DFT results

cubic perovskite SrSiO₃; r2SCAN; mean force-constant self-term for Sr: 209 N/m; mean force-constant self-term for Si: 339 N/m; mean force-constant self-term for O: 232 N/m
La₂Sc₂Pt₂O (I4/mmm); r2SCAN; lanthanum 5d occupation number per atom: 2.2; centre of gravity of the occupied La 5d states with respect to the Fermi energy: -2.02 eV; lanthanum 4f occupation number per atom: 0.2; centre of gravity of the occupied La 4f states with respect to the Fermi energy: -2.37 eV; scandium 3d occupation number per atom: 1.7; centre of gravity of the occupied Sc 3d states with respect to the Fermi energy: -2.75 eV
Ag₃SO₄F (P4̄3m), -2% [110] uniaxial strain; r2SCAN+D4; calculated band gap: 1.19 eV
MnTh₂N₄ (I4/mmm); r2SCAN; main component Vzz of the EFG tensor at Mn: 7.04 ×10²¹ V/m²; asymmetry parameter of the electric field gradient at Mn: 0.03; abs(CQ) for Mn: 56.2 MHz; highest nuclear quadrupole resonance frequency of manganese: 16.9 MHz; main component Vzz of the EFG tensor at Th: -24.7 ×10²¹ V/m²; asymmetry parameter of the electric field gradient at Th: 0.02
Sc₂Se (P3̄m1); r2SCAN; ħω_p: 1.62 eV; root mean square (RMS) electron velocity on the Fermi surface: 1.74 ×10⁵ m/s; figure of merit ρ0λ: 35.5 ×10⁻¹⁶ Ω m²; lowest Drude plasma frequency: 1.50 eV; max. plasma freq.: 1.67 eV; ρλ along the most favorable axis: 33.0 ×10⁻¹⁶ Ω m²
Ag3Al (Fm-3m); r2SCAN; root-mean-square band velocity at EF: 14.13 10⁵ m/s; Drude plasma frequency for E ∥ a: 8.92 eV; plasma energy along the b direction: 8.92 eV; c-axis plasma energy ħω_p: 8.92 eV
LiMgGa₄ (P6̄m2); r2SCAN; imaginary part of the interband dielectric function at 3 eV: 29; imaginary part of the interband dielectric function at 5 eV: 4.4
In₄Se₃S (Pmn2₁); r2SCAN+rVV10; b-axis hole effective mass: 0.80 m_e; a-axis hole effective mass: 1.1 m_e; hole effective mass along c: 1.2 m_e
Sr₂Cu₄As₃P (P4̄m2); r2SCAN; Sr-4d N(EF) per eV per Sr atom: 0.15; Cu-3d N(EF) per eV per Cu atom: 0.21; As-4s N(EF) per eV per As atom: 0.021; As-4p N(EF) per eV per As atom: 0.52; P-3p N(EF) per eV per P atom: 0.44
TiAuGa (F-43m); r2SCAN (remark: signs depend on the cell's orientation); Pockels tensor component r41: -0.38 pm/V
YSe(100) (Fm3̄m)/BaWO₄(001) (I4₁/a) interface; r2SCAN+rVV10 (remark: this method failed a lab check: work of separation); separation work: 0.98 J/m2
91.3SiO₂·5.4Al₂O₃·3.3B₂O₃ glass; r2SCAN+rVV10 (remark: a learned potential made the glass); vibrational specific heat (harmonic, T = 100 K): 0.266 J/(g K); vibrational specific heat (harmonic, T = 150 K): 0.419 J/(g K); vibrational specific heat (harmonic, T = 200 K): 0.547 J/(g K); vibrational specific heat (harmonic, T = 250 K): 0.655 J/(g K); vibrational specific heat (harmonic, T = 300 K): 0.747 J/(g K); vibrational specific heat (harmonic, T = 400 K): 0.887 J/(g K)
monoclinic SiAs, at a temperature of 600 K; r2SCAN+rVV10; median mean free path of heat carriers: 65 nm; median group velocity of heat-carrying phonons: 2.5 km s⁻¹; median lifetime of heat-carrying phonons: 22 ps
LiEu₂(CN₂)Br₃ (Fd3̄m); r2SCAN; magnetic moment: 1.56 μB/atom
AuGeP (C2); r2SCAN; rigidity modulus: 47.6 GPa; Young modulus: 121 GPa; Poisson's ratio: 0.28; density: 8.32 g/cm³; bulk modulus B: 77.2 GPa; Ranganathan–Ostoja-Starzewski anisotropy index: 2.4
Li₂W₂O₇ (P1̄), electrons; r2SCAN + spin-orbit coupling (remark: The electrons are so heavy that they may hop rather than move in bands, which the calculation assumes); S at carrier concentration 1e+18 cm⁻³ and T = 300 K: -700 μV K⁻¹; S at carrier concentration 1e+19 cm⁻³ and T = 300 K: -502 μV K⁻¹; S at carrier concentration 1e+20 cm⁻³ and T = 300 K: -306 μV K⁻¹; S at carrier concentration 1e+21 cm⁻³ and T = 300 K: -123 μV K⁻¹